Simulation summary

Cs2Ag2Si3C (space group Pmm2); r²SCAN+D3(BJ); cell volume V 342.0 Å³; number of atoms in the cell 8
W2SiP (space group P4mm); DFT (PBEsol); cell volume 54.97 Å³; number of atoms in the cell 4; volume per atom 13.74 Å³
L12 TaRh3; LAK; unit cell volume 60.50 Å³; number of formula units Z 1
ZnWN2 (space group P3m1); r2SCAN meta-GGA; conventional cell volume 82.00 Å³; number of atoms in the cell 8
matlockite-type SrClF; r²SCANh; volume of the conventional unit cell (Z = 2) 118.3 Å³
Si3C (space group R-3m); HSEsol; conventional cell volume (hexagonal axes) 348.5 Å³; number of formula units Z 6; volume per atom 14.52 Å³
Sc3AsTe (space group P21/m); r2SCAN meta-GGA; cell volume V (10 atoms) 226.6 Å³
SnGeTe2 (space group Cm); r2SCAN meta-GGA; cell volume (8 atoms) 241.7 Å³; volume per atom 30.21 Å³
ZnTa2O4 (space group P63/mmc); r2SCAN meta-GGA; unit cell volume (Z = 4) 335.7 Å³
LaB2 (space group P6/mmm); r2SCAN meta-GGA; conventional cell volume 41.49 Å³; number of atoms in the cell 3; volume per atom 13.83 Å³
KRb3Tl4S4 (space group P3m1); r2SCAN meta-GGA; cell volume V (12 atoms) 406.5 Å³
CaHgSn (space group P63mc); r2SCAN meta-GGA; volume of the unit cell 157.9 Å³; number of atoms in the cell 6; volume per atom 26.32 Å³
Ca2Zr2N2S3 (space group C2/m); r2SCAN meta-GGA; volume of the unit cell 356.0 Å³; number of atoms in the cell 18
YScInN3 (space group Imm2); DFT (PBEsol); unit cell volume 152.6 Å³; number of atoms in the cell 12
KMnO4 (space group Pnma); PET-MAD-S 1.6 (machine-learned potential); unit cell volume 377.8 Å³; number of atoms in the cell 24
SnSi3 (space group P3m1); DFT (PBE); cell volume (4 atoms) 96.11 Å³
Li5MgAlSn (space group R3m); r2SCAN meta-GGA; unit cell volume (hexagonal axes) 431.5 Å³; number of formula units Z 3; volume per atom 17.98 Å³
Fe3Al2Si4 (space group Cmcm); PBE0; unit-cell volume (36 atoms) 436.3 Å³
delafossite CuAlO2 (space group R-3m); r²SCAN+D4; unit-cell volume (hexagonal axes, Z = 3) 117.7 Å³
CsInBiH (space group P3m1); BLYP; unit cell volume 151.9 Å³; number of formula units Z 1
Sc2CoRu (space group P4/mmm); r2SCAN meta-GGA; unit-cell volume (Z = 1) 63.92 Å³
TmIr3B2 (space group P6/mmm); r2SCAN meta-GGA; volume of the conventional unit cell 79.14 Å³; number of atoms in the cell 6; volume per atom 13.19 Å³
BiCdO2I (space group Cmcm); r²SCAN+D4; unit cell volume (Z = 4) 416.6 Å³
Ca2PdCu2 (space group Immm); r2SCAN meta-GGA; conventional cell volume (Z = 2) 200.4 Å³